Compound, Theory, Result
Cmcm Sr2Ta2O7(010) on P42/mnm SnO2(100), r²SCAN+rVV10 with HSE06 band edges, valence-band offset (Sr2Ta2O7 minus SnO2) 1.21 eV; conduction-band offset (Sr2Ta2O7 minus SnO2) 2.71 eV
"lithium fluoride (100)/SiGe (110), lattice match 2", r²SCAN+rVV10 with HSE06 band edges, valence-band offset (LiF minus SiGe) -4.49 eV; conduction-band offset (LiF minus SiGe) 6.35 eV